Computed values

At the DFT-r2SCAN level, Ag₂SnF₈ [C2/m, #12] shows a largest spin moment within a sphere of 0.54 μB.